DFT results

crystal & symmetry & case & functional & remark & result \\
\hline
pseudo-hollandite TlCr5S8 & - & point defect V_S[0] (site 1 of 4), 28-site supercell & HSE06 hybrid DFT & not the ground state & calculated width of the largest electronic gap close to EF 0.677 eV; calculated E_gap (HOMO-LUMO) 0.238 eV; net spin magnetic moment per cell 32 Bohr magnetons; maximum spin magnetic moment on a single atom 3.331 Bohr magnetons \\
Zr3N4 & Fd-3m, #227 & holes & HSE06 + spin-orbit coupling & - & (PF/τ)_max (300 K) 26 ×10¹⁰ W/(m K² s); (PF/τ)_max (600 K) 76 ×10¹⁰ W/(m K² s); (PF/τ)_max (900 K) 110 ×10¹⁰ W/(m K² s) \\
Ag2Ga2SSe3 & C2, #5 & +1.6% biaxial strain parallel to (001), zero out-of-plane strain & r2SCAN meta-GGA & - & min. optical phonon freq. at Γ (imag. as negative) 27.68 cm^-1 \\
Bi3In3S8 & R-3m & - & r2SCAN + spin-orbit coupling & The undoped crystal's own electrons and holes change the coefficient by 10 μV/K or more up to 10²¹ per cm³ at 300 K, up to 10²¹ at 600 K and up to 10²¹ at 900 K, and the second set's often at heavier doping and lower temperature too. Those values, of which some even have their sign reversed, hang on the overlap, and on giving electrons and holes the same relaxation time. r2SCAN can close a real gap. HSE06 gives these bands no gap & intrinsic σ/τ along the a axis at room temperature 180 ×10¹⁸ per Ω m s; intrinsic σ/τ along the a axis at 600 K 180 ×10¹⁸ per Ω m s; intrinsic σ/τ along the a axis at 900 K 180 ×10¹⁸ per Ω m s; intrinsic c-axis conductivity per unit relaxation time (σc/τ) at room temperature 110 ×10¹⁸ per Ω m s; intrinsic c-axis conductivity per unit relaxation time (σc/τ) at T = 600 K 100 ×10¹⁸ per Ω m s; intrinsic c-axis conductivity per unit relaxation time (σc/τ) at T = 900 K 100 ×10¹⁸ per Ω m s \\
amorphous Ge50Sb11Se39 & - & - & r2SCAN+rVV10 & a learned potential made the glass & mean Born charge of Ge 1.51 e; mean Born charge of Sb 1.45 e; mean Born charge of Se -2.32 e \\
MgPt3O6 & Cmmm & - & HSE06 hybrid DFT & - & ΔEf -1.00 eV/atom \\
Ni2CuZn4 & I4/mmm & - & r2SCAN meta-GGA & - & ε″ (interband, 0.5 eV) 70; ε″ (interband, 0.75 eV) 54; ε″ (interband, 1 eV) 30; ε″ (interband, 1.25 eV) 19; ε″ (interband, 1.5 eV) 12; ε″ (interband, 2 eV) 15 \\
NbRu2Fe & P4/mmm & - & SevenNet-0 (machine-learned potential) & - & second-order elastic constant C44 58.03 GPa; ν_VRH 0.426; polycrystalline longitudinal sound velocity 4.795 km/s; transverse elastic wave velocity in the polycrystal 1.717 km/s; Debye characteristic temperature from elastic data 238.2 K \\
C5H8O3S & P-1, #2 & - & r2SCAN+rVV10 & - & n(C 2p) per atom summed over filled states 2.9; VBM-referenced center of mass of the occupied C 2p partial DOS -4.87 eV; n(H 1s) per atom summed over filled states 0.7; VBM-referenced center of mass of the occupied H 1s partial DOS -5.01 eV; n(O 2p) per atom summed over filled states 4.7; VBM-referenced center of mass of the occupied O 2p partial DOS -3.32 eV \\
P63/mmc Ti3Al(0001) on Pnma LaYO3(110) & - & - & r2SCAN+rVV10 with HSE06 band edges & this method failed a lab check: a barrier's change between two metals on one substrate & Schottky barrier height for electrons 1.84 eV; Schottky barrier height for holes 4.52 eV \\
ScZn2Ga2 & I4/mmm & Si substituting for Ga, 1 in 10 & GAM & doubtful: it includes the strain energy of another functional's geometry & substitution energy 0.11 eV \\
ErNiIn & P-62m, #189 & - & DFT (PBEsol) & 4f moments left out & net magnetic moment μ 0.00 μ_B/atom \\
VMo7 & R-3m, #166 & - & r2SCAN meta-GGA & - & n(V 3d) per atom summed over filled states 3.8; mean energy of the filled vanadium 3d states measured from the Fermi level -1.88 eV; n(Mo 4d) per atom summed over filled states 5.2; mean energy of the filled molybdenum 4d states measured from the Fermi level -2.83 eV \\
orpiment (As2S3) & - & point defect S_As, crystallographic site 4e, x/a = 0.1, y/b = 0.31, z/c = 0.23 & r2SCAN+rVV10 with HSE06 band edges & further charges may be stable & ε(+1/-1) − Ev 1.31 eV; Ec − ε(+1/-1) 1.42 eV \\
Ba3InRhO6 & R-3c, #167 & - & r2SCAN meta-GGA & - & ratio of bulk modulus to shear modulus 2.15; longitudinal elastic wave velocity (vl) 5.10 km/s; vt 2.73 km/s; Debye velocity 3.05 km/s; Debye temperature TD 362 K; minimum lattice thermal conductivity 0.94 W/mK \\
Hf6Ni5Sb8 & I-4, #82 & - & HSE06 hybrid DFT & - & calculated VBM–CBM gap 0.24 eV \\
tetragonal Hf2Ge(211) deposited on cubic CaO(100) & - & - & r2SCAN+rVV10 & - & minimum interfacial distance 2.08 Å; interface dipole Δ 3.33 eV \\
Ba4AgAuO6 & Cmcm, #63 & - & r2SCAN meta-GGA & - & one-dimensional r.m.s. amplitude of vibration of silver atoms at 0 K 0.039 Å; one-dimensional r.m.s. amplitude of vibration of barium atoms at 0 K 0.037 Å; one-dimensional r.m.s. amplitude of vibration of gold atoms at 0 K 0.030 Å; one-dimensional r.m.s. amplitude of vibration of oxygen atoms at 0 K 0.064 Å \\
ZrGaTl2 & I4/mmm, #139 & - & HSE06 hybrid DFT & - & density of states within about 0.2 eV of the Fermi energy 0.269 states/eV per atom; ⟨vF⟩ 8.715 10⁵ m/s; shear modulus (VRH average) 46.94 GPa; Young's modulus (Voigt–Reuss–Hill average) 118.1 GPa; second-order elastic constant C11 131.2 GPa; second-order elastic constant C12 82.73 GPa \\
YFe2Co & R-3m, #166 & - & r2SCAN meta-GGA & - & intraband plasma frequency 3.14 eV; vF,rms 3.57 ×10⁵ m/s; product of electrical resistivity ρ and carrier mean free path λ 19.8 ×10⁻¹⁶ Ω m²; minimum plasma frequency 2.89 eV; maximum Drude plasma frequency 3.26 eV; ρ0λ along the best axis 18.1 ×10⁻¹⁶ Ω m² \\
AgZn2GaSe4 & I-42m & F on Se's site, in the growth that favours it most & r2SCAN with HSE06 band edges & - & formation energy in the +1 charge state with the Fermi level at the valence band maximum 0.52 eV; formation energy in the 0 charge state with the Fermi level at the valence band maximum 2.27 eV; formation energy in the -1 charge state with the Fermi level at the valence band maximum 3.32 eV \\
PdPtAu2Sn6 & P21/c & - & r2SCAN meta-GGA & - & ΔEf -0.23 eV/atom \\
amorphous In0.76Sn0.17Hf0.07O1.62 & - & - & r2SCAN+rVV10 & a learned potential made the glass; this method failed its lab check; its conductivities tend to be low & κAF at 600 K 0.887 W/mK \\
Ag3AuIn3O8 & P-1 & - & HSE06 hybrid DFT & - & calculated Eg (direct) 1.41 eV; calculated SOC-corrected band gap 1.28 eV \\